{"formula": "CsRb2TlCl6", "sg": "R-3", "xc": "r2SCAN+rVV10", "Cs 5p PDOS per atom integrated over occupied states": 6.0, "mean energy of the filled cesium 5p states measured from the valence band edge [eV]": -5.82, "Rb 4p PDOS per atom integrated over occupied states": 6.0, "mean energy of the filled rubidium 4p states measured from the valence band edge [eV]": -8.38, "Tl 6s PDOS per atom integrated over occupied states": 1.0, "mean energy of the filled thallium 6s states measured from the valence band edge [eV]": -5.24}
{"formula": "Ba6Ge5N2", "sg": "Pmmn", "xc": "DFT (r2SCAN)", "N 2p PDOS per atom integrated over occupied states": 4.5, "occupied N 2p band centre relative to EF [eV]": -2.57}
{"formula": "BaPt2InSn", "sg": "P4/nmm, No. 129", "xc": "DFT (r2SCAN)", "In 5p PDOS per atom integrated over occupied states": 2.2, "occupied In 5p band centre relative to EF [eV]": -2.93, "Sn 5s PDOS per atom integrated over occupied states": 1.5, "occupied Sn 5s band centre relative to EF [eV]": -7.42, "Sn 5p PDOS per atom integrated over occupied states": 2.8, "occupied Sn 5p band centre relative to EF [eV]": -3.07}
{"formula": "Ba2YCu2F11", "sg": "P32, No. 145", "xc": "r2SCAN+U", "Ba 5p PDOS per atom integrated over occupied states": 5.9, "mean energy of the filled barium 5p states measured from the valence band edge [eV]": -8.92, "Y 4d PDOS per atom integrated over occupied states": 1.0, "mean energy of the filled yttrium 4d states measured from the valence band edge [eV]": -2.70, "Cu 3d PDOS per atom integrated over occupied states": 9.1, "mean energy of the filled copper 3d states measured from the valence band edge [eV]": -2.39}
{"formula": "Y3In5S12", "sg": "P21/m", "xc": "DFT (r2SCAN)", "Y 4d PDOS per atom integrated over occupied states": 1.7, "In 5s PDOS per atom integrated over occupied states": 0.9, "mean energy of the filled indium 5s states measured from the valence band edge [eV]": -6.09, "In 5p PDOS per atom integrated over occupied states": 1.5, "S 3p PDOS per atom integrated over occupied states": 4.7, "mean energy of the filled sulfur 3p states measured from the valence band edge [eV]": -2.12}
{"formula": "Cs2HgOH", "sg": "P21/m, No. 11", "xc": "r2SCAN+rVV10", "Cs 5p PDOS per atom integrated over occupied states": 5.9, "occupied Cs 5p band centre relative to EF [eV]": -10.41, "Hg 5d PDOS per atom integrated over occupied states": 10, "occupied Hg 5d band centre relative to EF [eV]": -7.83, "O 2p PDOS per atom integrated over occupied states": 5.2, "occupied O 2p band centre relative to EF [eV]": -4.49}
{"formula": "WRhPt2", "sg": "I-4m2, No. 119", "xc": "DFT (r2SCAN)", "W 5d PDOS per atom integrated over occupied states": 4.8, "occupied W 5d band centre relative to EF [eV]": -3.57, "Rh 4d PDOS per atom integrated over occupied states": 8.2, "occupied Rh 4d band centre relative to EF [eV]": -3.04, "Pt 5d PDOS per atom integrated over occupied states": 8.9, "occupied Pt 5d band centre relative to EF [eV]": -4.13}
{"formula": "Nb8Co2PdSb4", "sg": "I-42m", "xc": "DFT (r2SCAN)", "Nb 4d PDOS per atom integrated over occupied states": 4.4, "occupied Nb 4d band centre relative to EF [eV]": -2.28, "Co 3d PDOS per atom integrated over occupied states": 7.7, "occupied Co 3d band centre relative to EF [eV]": -2.46, "Pd 4d PDOS per atom integrated over occupied states": 9.4, "occupied Pd 4d band centre relative to EF [eV]": -3.59}
{"formula": "K2MnCr2S6", "sg": "C2/m, No. 12", "xc": "DFT (r2SCAN)", "S 3p PDOS per atom integrated over occupied states": 4.8, "mean energy of the filled sulfur 3p states measured from the valence band edge [eV]": -2.64}
{"formula": "LaPt5Si3", "sg": "Cmcm, No. 63", "xc": "DFT (r2SCAN)", "Si 3p PDOS per atom integrated over occupied states": 2.8, "occupied Si 3p band centre relative to EF [eV]": -4.67}
{"formula": "RbK2CdCl5", "sg": "Immm", "xc": "r2SCAN+rVV10", "Rb 4p PDOS per atom integrated over occupied states": 6.0, "mean energy of the filled rubidium 4p states measured from the valence band edge [eV]": -9.07, "K 3p PDOS per atom integrated over occupied states": 6.0, "mean energy of the filled potassium 3p states measured from the valence band edge [eV]": -11.50, "Cd 4d PDOS per atom integrated over occupied states": 10, "mean energy of the filled cadmium 4d states measured from the valence band edge [eV]": -6.54}
{"formula": "TiTaPt6", "sg": "P4/mmm", "xc": "DFT (r2SCAN)", "Ti 3d PDOS per atom integrated over occupied states": 2.7, "occupied Ti 3d band centre relative to EF [eV]": -3.30, "Ta 5d PDOS per atom integrated over occupied states": 3.8, "occupied Ta 5d band centre relative to EF [eV]": -4.64, "Pt 5d PDOS per atom integrated over occupied states": 8.9, "occupied Pt 5d band centre relative to EF [eV]": -4.49}